Simulation summary

formula, symmetry, theory, maximum longitudinal piezoelectric coefficient e33* [C/m²], maximum longitudinal piezoelectric strain constant [pC/N], maximum shear piezoelectric charge constant [pC/N], magnitude of the piezoelectric charge constant under hydrostatic pressure [pC/N], largest longitudinal piezoelectric voltage constant [mV m/N], max. coupling kt² [%]
Fe1 Mg2 O6 Te1, P1, r2SCAN+U and HSE06, 0.47, 3.2, 5.4, 0.6, 35.1, 0.9